Simulation summary

Q: What does r2SCAN meta-GGA give for trigonal MnZnSr2O2S2 (space group P3m1)?
A: The rms displacement along one axis at 0 K (Sr) is 0.043 Å, the rms displacement along one axis at 0 K (Zn) is 0.048 Å, the rms displacement along one axis at 0 K (Mn) is 0.049 Å, the rms displacement along one axis at 0 K (O) is 0.059 Å and the rms displacement along one axis at 0 K (S) is 0.053 Å.